Simulation summary

Ru2Rh (P63/mmc)
functional: r²SCAN+SOC
volume: 13.6 Å³/atom